DFT results

## Bi2Te2S on MoTeS
HSE06 with r2SCAN's spin-orbit shift results
computed E_g(MoTeS): 1.49 eV

## monolayer PtTeS stacked on monolayer TeO₂
HSE06 with r2SCAN's spin-orbit shift results
computed E_g(TeO₂): 3.665 eV
computed E_g(PtTeS): 1.230 eV

## monolayer MoO₃ stacked on monolayer HfSe₃
HSE06 with r2SCAN's spin-orbit shift results
remark: unreliable, as it has next to no gap
computed E_g(HfSe₃): 1.053 eV
computed E_g(MoO₃): 3.037 eV

## ScOBr on HfSe2
HSE06 with r2SCAN's spin-orbit shift results
computed E_g(HfSe₂): 1.13 eV
computed E_g(ScOBr): 4.83 eV